Computed values

Q: What does DFT (r2SCAN) give for TiCo3Ga2 (P-3m1, #164)?
A: The number of 4p electrons per gallium atom in filled states is 2.6 and the band center ε_4p − EF of occupied Ga states is -4.04 eV.